Simulation summary

Task: estimate the r2SCAN+rVV10 result for C₉H₈N₂O₆ (P-1, No. 2).
Answer: electron mass (at 10° from [10−1]) 2.3 m_e, electron mass (at 15° from [101]) 5.3 m_e and electron mass (at 9° from the normal to the ac plane) 7.8 m_e

Task: estimate the r2SCAN+rVV10 result for BaSr₂S₃ (Immm, No. 71).
Answer: electron mass (along a) 0.41 m_e, electron mass (along c) 0.43 m_e and electron mass (along b) 0.46 m_e

Q: What does r2SCAN+rVV10 give for C₄H₂Cl₂O₃ (P-1, No. 2)?
A: The electron mass (at 22° from the normal to the bc plane) is 2.9 m_e, the electron mass (at 6° from [1−1−1]) is 7.0 m_e and the electron mass (at 17° from b) is 22 m_e.

Task: estimate the r2SCAN meta-GGA result for Ac₂TiN₃H (Immm, No. 71).
Answer: electron mass (along b) 0.15 m_e, electron mass (along a) 0.83 m_e and electron mass (along c) 9.5 m_e

Task: estimate the r2SCAN meta-GGA result for Ca₂MnN₃ (C2/c, No. 15).
Answer: electron mass (along b) 1.2 m_e, electron mass (at 11° from the normal to the ab plane) 1.4 m_e and electron mass (at 11° from a) 3.0 m_e

Task: estimate the r2SCAN+rVV10 result for Tl₂ReBr₆ (P-1, No. 2).
Answer: electron mass (along [01−1]) 0.73 m_e, electron mass (at 10° from [111]) 12 m_e and electron mass (at 16° from the normal to the bc plane) 41 m_e

Task: estimate the r2SCAN+rVV10 result for SrZn2Cl6 (C2/c).
Answer: electron mass (at 18° from [101]) 0.42 m_e, electron mass (at 19° from [10−1]) 0.50 m_e and electron mass (along b) 0.51 m_e

Task: estimate the r2SCAN meta-GGA result for Rb₃ZnB₅O₁₀ (P2₁/c, No. 14).
Answer: electron mass (along [10−1]) 0.52 m_e, electron mass (at 18° from [101]) 0.56 m_e and electron mass (along b) 0.57 m_e

Q: What does r2SCAN+rVV10 give for C₂₀H₂₄CdCl₂N₈ (P-1, No. 2)?
A: The electron mass (at 13° from [1−10]) is 2.6 m_e, the electron mass (at 12° from c) is 9.7 m_e and the electron mass (at 19° from [110]) is 20 m_e.

Task: estimate the r2SCAN+rVV10 result for C₉H₄N₂O₄Pb (P2₁/c, No. 14).
Answer: electron mass (along c) 5.3 m_e and electron mass (along b) 12 m_e

Task: estimate the r2SCAN meta-GGA result for K₂SrP₂O₆ (C2/m, No. 12).
Answer: electron mass (at 8° from the normal to the bc plane) 0.62 m_e, electron mass (along b) 0.70 m_e and electron mass (at 8° from c) 1.2 m_e

Task: estimate the r2SCAN meta-GGA result for Sm3CuSiS7 (P63).
Answer: electron mass (in the ab plane) 0.98 m_e and electron mass (along c) 0.64 m_e

Q: What does r2SCAN meta-GGA give for boron trisulfide (Cc, No. 9)?
A: The electron mass (at 10° from the normal to the ab plane) is 0.55 m_e, the electron mass (along b) is 0.73 m_e and the electron mass (at 10° from a) is 1.0 m_e.

Q: What does r2SCAN+rVV10 give for Ca₄GeBr₄ (C2/m, No. 12)?
A: The electron mass (along b) is 0.33 m_e, the electron mass (at 18° from a) is 0.54 m_e and the electron mass (at 18° from the normal to the ab plane) is 0.99 m_e.

Q: What does r2SCAN meta-GGA give for PbZrV₂O₈ (P-3m1, No. 164)?
A: The electron mass (in the ab plane) is 1.1 m_e and the electron mass (along c) is 13 m_e.

Task: estimate the r2SCAN+rVV10 result for NaInTeSe (Cc, No. 9).
Answer: electron mass (along b) 0.21 m_e, electron mass (at 3° from c) 0.22 m_e and electron mass (at 3° from the normal to the bc plane) 0.25 m_e